| Formula | Symmetry | Case | Method | Remark | Result | experimental value |
|---|---|---|---|---|---|---|
| Mg3NiO4 | Cmmm | - | r²SCAN+U | - | m*_DOS (electrons) 9.1 m0; CB effective density of states at room temperature 6.9e+20 cm^-3; energy offset of the next same-spin conduction band 0.07 eV; hole effective mass 1.9 m0; hole DOS effective mass 3.2 m0; effective valence band density of states (300 K) 1.4e+20 cm^-3 | - |
| Ni3Ga2Al2 | I4/mmm | (112) facet, non-spin-polarized | r2SCAN | - | γ_surf 1.25 J m⁻² | - |
| α-Ge | - | B substitutional | DD-RSH-CAM | - | acceptor ionization energy (0/−) 0.01 eV; trap depth E_c − E_t (0/−) 0.68 eV | Ge (diamond, Fd-3m): defect level above the valence band 0.0104 eV (for B, acceptor), defect level above the valence band 0.01 eV (for B, acceptor) |
| Y2MgCoO6 | P21/c | - | r²SCAN+U and HSE06 | - | strongest infrared line wavenumber 496 cm-1; absolute infrared intensity of the most intense band 929 km/mol; sum of IR intensities 7956 km/mol; highest infrared-active longitudinal optical mode frequency 716 cm-1 | - |
| Cs2HfF6 | P-3m1 | at the lattice parameters of Fr2HfF6 | PBEsol | - | frequency of the lowest Γ-point optical mode (negative values denote imaginary frequencies) 37.21 cm-1; average high-frequency dielectric constant 2.272; isotropically averaged refractive index n(λ → ∞) 1.507; refractive index difference n_e − n_o -0.025 | - |
| Cs2AgI | R3m | - | PBEsol | - | bulk modulus B_0 8 GPa | - |
| monoclinic ZrO2 | P21/c | C on O's site next to Si on Zr's site | HSE06 | the host may rearrange around C_O(+4) | association energy for C_{O}^4+ + Si_{Zr}^0 ⇌ (C_{O}-Si_{Zr})^4+ (energy released on pairing) 3.00 eV | - |
| LiSr3TcO6 | R-3c | - | r2SCAN | - | NN Tc–O separation 1.97 angstrom; NN Li–O separation 2.26 angstrom; NN Sr–O separation 2.48 angstrom | - |